Simulation summary

At the r2SCAN+rVV10 level, AgBr6Li2Y [C2] shows an electron mass (along [101]) of 2.4 m_e, an electron mass (along [10−1]) of 3.1 m_e and an electron mass (along b) of 3.3 m_e.